Simulation summary

Within r²SCAN, Ba$_4$PtTeI$_2$ [P2/m, no. 10] is found to have a ⟨d$_{NN}$⟩ (Te site, 6-fold coordination) of 3.441 Å.